First-principles data

| Crystal | Symmetry | Theory | Result |
|---|---|---|---|
| Mg2RhPb | F-43m | r²SCAN | ΔE_f -0.2 eV/atom |
| cubic Rb₂TlSbCl₆ | Fm3̄m, No. 225 | r²SCAN | ΔE_f -1.5 eV/atom |
| SrAgTeF | P4/nmm | r²SCAN+rVV10 | magnetization M 0.0 μB/atom |
| In4AlAsSb4 | P4mm | GGA-PBEsol | a-axis length 4.011 Å; lattice parameter c 16.44 Å; crystallographic density D_x 6.578 g/cm3; mean nearest-neighbour distance 2.882 Å |